Calculated properties

tetragonal Cu3LuBa2O6 [P4/mmm, tetragonal] by r2SCAN → bulk elastic modulus 107 GPa
triclinic FeTe6O13 [P-1, triclinic] by r2SCAN+U → bulk elastic modulus 46 GPa
tetragonal Zn4Rh5Nb [P4/mmm, tetragonal] by r2SCAN → bulk elastic modulus 189 GPa
monoclinic ordered Zr0.5Ti2.5N2 [C2/m, monoclinic] by r2SCAN → bulk elastic modulus 212 GPa
trigonal Ga2InTeSe2 [P3m1, trigonal] by PET-OMAD-S+D3(BJ) (machine-learned potential) → bulk elastic modulus 36 GPa
Zn3CoFe8O16 [P-4m2] by r2SCAN+U → bulk elastic modulus 184 GPa
monoclinic VAg2LiS3Se [Cm, monoclinic] by r2SCAN → bulk elastic modulus 19 GPa
tetragonal Zn4Au3AgBa2 [P-4m2, tetragonal] by r2SCAN → bulk elastic modulus 63 GPa
tetragonal In2Cu2Pd2TiZr [P-4m2, tetragonal] by r2SCAN → bulk elastic modulus 143 GPa
hexagonal Mo3TiN4 [P6_3/mmc, hexagonal] by PBEsol → bulk elastic modulus 358 GPa
hexagonal Bi2CoHo6 [P-62m, hexagonal] by r2SCAN+rVV10 → bulk elastic modulus 64 GPa
orthorhombic Mn6SrO11 [Cmc2_1, orthorhombic] by r2SCAN+U → bulk elastic modulus 171 GPa